Formula	Symmetry	System	Method	Longitudinal modulus, as AMSET was given it [GPa]
tetragonal In$_{2}$ZnIr	P4$_{2}$/mnm	temperature: 600, bands: hse06, carriers: holes, doping: 19	strained cells' stresses (r²SCAN)	187